We ran r2SCAN on CaPd₆Pt₆ (space group Immm) and found that its mean Ca Bader volume is 13.1 Å^3, its mean Pd Bader volume is 16.5 Å^3 and its mean Pt Bader volume is 17.4 Å^3. When Mg₅Au₂Sn₂ (space group Cmce) is calculated with r2SCAN, the abs. cross section per particle volume (small sphere in water, 400–700 nm) is 9.9 μm²/μm³ and the abs. cross section per particle volume (small sphere in water, 700–1350 nm) is 2.6 μm²/μm³. We ran MACE-MPA-0 (machine-learned potential) on K₃TaSeTe₃ (space group R3m) (+1% uniaxial strain along [0001]) and found that its volume is 39.8 Å^3/atom. When C₂H₄N₈O₆ (space group P1̄) is calculated with r²SCAN+rVV10, the C 2p electron count per atom (filled states) is 2.3, the C 2p-band center vs. VBM (occupied states) is -5.55 eV, the H 1s electron count per atom (filled states) is 0.5, the H 1s-band center vs. VBM (occupied states) is -6.11 eV, the O 2p electron count per atom (filled states) is 4.3 and the O 2p-band center vs. VBM (occupied states) is -3.18 eV. When a W₀.₂₅Mo₀.₇₅Te₂/MoS₂ van der Waals heterostructure is calculated with r²SCAN+rVV10 with HSE06 band edges, the electron barrier from MoS2 into W0.25Mo0.75Te2 is 0.436 eV. When the (100) surface plane of Pt₂Pd₈Bi (space group C2/m) (20.7 Å film) is calculated with optPBE-vdW, the vacuum work function is 5.35 eV. When TeS (space group P1) is calculated with r²SCAN+rVV10, the effective mass of electrons is 0.58 m0. We ran r²SCAN with spin–orbit coupling on NbSeCl₃ (space group P2/c) (remark: The undoped crystal's own electrons and holes change the coefficient by 10 μV/K or more up to 10¹⁹ per cm³ at 900 K, and the second set's often at heavier doping and lower temperature too. Those values hang on the gap, and on giving electrons and holes the same relaxation time. r2SCAN usually makes a gap too narrow. HSE06 gives these bands a gap of 1.81 eV) and found that its undoped electrical conductivity over relaxation time along the best-conducting direction at 600 K is 0.00047 ×10¹⁸ per Ω m s, its undoped electrical conductivity over relaxation time along the best-conducting direction at 900 K is 0.020 ×10¹⁸ per Ω m s, its undoped σ/τ along the second-best conducting axis at 600 K is 0.00019 ×10¹⁸ per Ω m s, its undoped σ/τ along the second-best conducting axis at 900 K is 0.0077 ×10¹⁸ per Ω m s, its intrinsic conductivity per relaxation time σ/τ at 600 K along the least conductive axis is 0.00012 ×10¹⁸ per Ω m s and its intrinsic conductivity per relaxation time σ/τ at 900 K along the least conductive axis is 0.0047 ×10¹⁸ per Ω m s. When the cubic HfO₂(110)/tetragonal AlGaAs₂(100) [zincblende (110)] heterointerface is calculated with r²SCAN+rVV10 with HSE06 band edges, the hole barrier from HfO₂ into AlGaAs₂ is -3.63 eV and the electron barrier from AlGaAs₂ into HfO₂ is 0.06 eV. When AuSn₂Sb (space group R3̄m) (+3% biaxial strain in the (0001) plane) is calculated with r2SCAN, the ε_zz (z normal to the (0001) plane) is -4.015 %. When Ho₂O₂Se (space group P3̄m1) is calculated with the Bethe-Salpeter equation (on r²SCAN's bands), the BSE binding energy of the lowest singlet exciton is 0.204 eV and the energy of the first non-dark singlet exciton relative to the lowest singlet is 0.000 meV. We ran r²SCAN+D4 on phosphorus on the nitrogen site (PN) (site 1 of 3) in a sheet of CuB₂C₈N₈ (1 in 8) and found that its net spin magnetisation per cell is 1 μ_B and its maximum site-projected spin moment is 0.753 μ_B. We ran r²SCAN+rVV10 on C2/c Al2Ge2O7(110) on Cc BiScO3(010) and found that its work of separation W_sep is 1.39 J/m2 and its shortest interfacial contact distance is 1.75 Å. We ran HSE06 on MgHg₄S₃Te₂ (space group R3m) and found that its formation energy per atom is -0.37 eV per atom. When migration of the oxygen interstitial in orthorhombic YF₃ (space group Pnma) (q = -2) is calculated with HSE06, the migration barrier in the (1 0 0) plane is 0.99 eV. We ran r2SCAN on YbZnIn (space group P63/mmc) and found that its unscreened plasma energy of the conduction electrons is 4.87 eV, its smallest principal value of unscreened ħω_p is 4.10 eV, its lowest plasmon energy is 6.34 eV, its plasmonic FOM (−Re ε/Im ε) at 633 nm is 0.42, its solar absorptance of an opaque sample is 36 % and its visible transmittance T_vis at a film thickness of 10 nm is 32 %. When Cs₃B₆H₁₂S₄Br (space group P6₃mc) is calculated with r2SCAN, the highest phonon frequency ω_max is 2532 cm⁻¹, the highest zone-centre LO frequency is 2532 cm⁻¹, the average phonon frequency is 829 cm⁻¹, the Debye temperature from the first moment of the phonon density of states is 1591 K, the largest phonon band gap is 1294 cm⁻¹ and the E_ZPE is 154.2 meV atom⁻¹. When NdP₅O₁₄ (space group P2₁/c) is calculated with r2SCAN, the energy separation between the two highest valence bands is 0.00 eV. When an oxygen vacancy (VO) in SrCa₃O₄ (space group Pm3̄m) (site 3d at 0.5 0 0) is calculated with r²SCAN with HSE06 band edges (remark: further charges may be stable), the free-to-bound emission linewidth at room temperature (electron capture in charge state +2) is 0.55 eV. When the (0001) surface plane of SrNi(SeO₄)₂ (space group R3̄) (top layer a half-occupied layer of Sr, then O) is calculated with r²SCAN+U, the displacement of surface strontium atoms away from the middle of the slab is -0.51 Å. When Ti₄Mn₆AlGe (space group I4mm) is calculated with r2SCAN, the bulk modulus is 79 GPa. We ran HSE06 on Cu2IrCl8 (space group P-1) and found that its calculated direct gap E_g^dir is 0.85 eV. When mobile holes (h⁺) in Ag₂Al₂Te₃S (space group C2) is calculated with r²SCAN with spin–orbit coupling, the thermoelectric power at 600 K and a carrier density of 1e+18 cm⁻³ is 597 μV/K, the thermoelectric power at 600 K and a carrier density of 1e+19 cm⁻³ is 402 μV/K, the thermoelectric power at 600 K and a carrier density of 1e+20 cm⁻³ is 233 μV/K and the thermoelectric power at 600 K and a carrier density of 1e+21 cm⁻³ is 120 μV/K. When CuTaO₃ (space group Pnma) is calculated with r²SCAN shifted to the HSE06 gap, the calculated optical absorption onset relative to E_g is 0.07 eV, the E_onset (direct absorption, α = 10/μm) is 2.47 eV, the direct absorption coefficient at 589 nm is 0.00 per μm and the photovoltaic efficiency limit of a 0.5 μm film from direct optical transitions is 17.5 %.